DFT results

1. TiAg2 [P6/mmm]: PET-OMAD-S (machine-learned potential) (remark: without LO-TO splitting) highest optical phonon frequency at Γ 199 cm-1
2. Ag3 Ba2 Bi4 Y1 [P$\bar{4}$m2, #115]: r²SCAN+rVV10 average QTAIM atomic volume of Ba 30.2 Å³, average QTAIM atomic volume of Y 19.8 Å³, average QTAIM atomic volume of Ag 25.5 Å³, average QTAIM atomic volume of Bi 37.5 Å³
3. Au2 In2 Y3 [Cmmm, #65]: DFT-r2SCAN average QTAIM atomic volume of Y 17.3 Å³, average QTAIM atomic volume of Au 26.1 Å³, average QTAIM atomic volume of In 33.2 Å³
4. Cu3 Mg1 Zn9 [C2/m, #12]: DFT-r2SCAN ħω_p (intraband, unscreened) 5.69 eV, minimum Drude plasma frequency over polarization directions 5.42 eV, lowest plasmon excitation energy 12.44 eV, plasmonic quality factor −ε$_1$/ε$_2$ at 633 nm 1.1, α$_s$ (opaque sample) 22 %, visible light transmission (VLT) through a 10 nm film 17 %
5. Mo1 N1 Nb1 [P4/nmm, #129]: DFT-r2SCAN cell volume per atom 12.4 Å³/atom
6. Bi1 In1 La2 O7 [Imma, #74]: DFT-r2SCAN one-dimensional r.m.s. amplitude of vibration of lanthanum atoms at 0 K 0.034 angstrom, one-dimensional r.m.s. amplitude of vibration of bismuth atoms at 0 K 0.026 angstrom, one-dimensional r.m.s. amplitude of vibration of indium atoms at 0 K 0.032 angstrom, one-dimensional r.m.s. amplitude of vibration of oxygen atoms at 0 K 0.058 angstrom
7. N1 V1 Zn1 Zr2 [P4/mmm, #123]: DFT-r2SCAN bare plasma frequency ω$_{pl}$ 1.30 eV, root-mean-square Fermi velocity 2.65 ×10⁵ m/s, ρλ 83.8 ×10⁻¹⁶ Ω m², plasma frequency along the direction where it is lowest 1.21 eV, max. plasma freq. 1.45 eV, ρ × λ (best axis) 62.3 ×10⁻¹⁶ Ω m²
8. cubic HfO$_2$(110) with an orthorhombic GeS(001) overlayer: r²SCAN+rVV10 work per unit area to separate the interface into two free surfaces 1.19 J/m², closest atomic contact across the interface 1.87 angstrom, interface dipole barrier 0.73 eV
9. As1 Li4 Pu3 S8 [R$\bar{3}$m, #166]: DFT-r2SCAN conduction-band density-of-states effective mass 18 m₀, effective density of states for electrons at T = 300 K 2e+21 per cm³, energy difference from the first conduction band to the next with the same spin 0.00 eV, energy of the opposite-spin conduction band minimum above the CBM 0.14 eV, density of states effective mass of holes 18 m₀, N$_v$ at 300 K 1.9e+21 per cm³
10. melt-quenched amorphous Sb$_{0.5}$Te$_{0.28}$S$_{0.16}$Ge$_{0.06}$: r²SCAN+rVV10 (remark: a learned potential made the glass) mass density (ρ) 5.495 g/cm³, Young's modulus (Y) 23.862 GPa, mean number of nearest neighbours 2.770, mean nearest-neighbour bond distance 2.770 angstrom, formation energy -0.009 eV/atom
11. As1 Ga1 In1 P1 [Pmm2, #25], lattice parameters set to InAlPAs values: DFT-HSE06 computed minimum direct energy gap 1.145 eV
12. B6 Ni1 Sc2 [Pbam, #55]: DFT-r2SCAN computed E$_g$ 0.00 eV
13. W [Im-3m]: r²SCAN0 bulk modulus B$_0$ 347 GPa; vs measured: bulk modulus = 308 GPa (bcc)
14. Al1 C4 Eu2 Li1 N8 [C2/c, #15]: DFT-HSE06 computed E$_g$ 2.31 eV
15. SnO/HfNCl heterobilayer: r²SCAN+rVV10 with HSE06 band edges (remark: this method failed a lab check: barrier for holes) valence band offset E$_v$(HfNCl) − E$_v$(SnO) -1.37 eV
16. AgMg2InSe4 [I-42m]: r²SCAN+rVV10 bulk modulus B$_0$ 52 GPa
17. Cu3 Ho1 O8 Pb2 Sr2 [P2$_1$/c, #14]: DFT-r2SCAN cell volume per atom 14.3 Å³/atom
18. F7 K1 Rb2 V2 [I4/mmm, #139]: r²SCAN+U energy above hull (E$_{hull}$) 2 meV per atom, calculated density 3.87 g/cm³
19. Al1 Ga1 Mg1 Sc1 [Pmmm, #47]: DFT-r2SCAN Sc 3d projected DOS at the Fermi level (states/eV per Sc atom) 0.56, Ga 4s projected DOS at the Fermi level (states/eV per Ga atom) 0.015, Ga 4p projected DOS at the Fermi level (states/eV per Ga atom) 0.19, Al 3p projected DOS at the Fermi level (states/eV per Al atom) 0.20
20. Ag4 Ge1 Mg5 [P4/mmm, #123]: DFT-r2SCAN ħω_p (intraband, unscreened) 7.26 eV, minimum Drude plasma frequency over polarization directions 6.04 eV, lowest plasmon excitation energy 9.45 eV, plasmonic quality factor −ε$_1$/ε$_2$ at 633 nm 1.1, α$_s$ (opaque sample) 17 %, visible light transmission (VLT) through a 10 nm film 23 %
21. Cl8 Cs3 K4 Rb1 [R$\bar{3}$m, #166]: r²SCAN+rVV10 shifted to the HSE06 gap photon energy at which the direct absorption coefficient reaches 1 μm⁻¹ 6.36 eV, computed absorption threshold measured from the band-gap energy 0.04 eV, photon energy at which the direct absorption coefficient reaches 10 μm⁻¹ 7.02 eV, α$_{direct}$ at λ = 589 nm 0.00 per μm, ideal solar cell efficiency for a 0.5 μm thick absorber with direct absorption only 0.0 %
22. F12 K1 Pd3 Rb4 [Im$\bar{3}$m, #229]: DFT-r2SCAN net magnetization 0.00 μB per atom
23. Ac1 La2 Na3 Se6 [C2/m, #12]: r²SCAN+rVV10 shifted to the HSE06 gap long-wavelength index of refraction 2.32, high-frequency relative permittivity 5.41, refractive index n (λ = 589 nm) 2.48, Δn (long-wavelength limit) 0.115, Δn(589 nm) 0.142, Abbe value 11
24. Al1 Fe4 Si2 V1 [R$\bar{3}$m, #166]: DFT-r2SCAN phonon free energy at 50 K 57 meV per atom, phonon free energy at 100 K 57 meV per atom, phonon free energy at 200 K 50 meV per atom, phonon free energy at 298 K 35 meV per atom, phonon free energy at 600 K -49 meV per atom, phonon free energy at 1000 K -217 meV per atom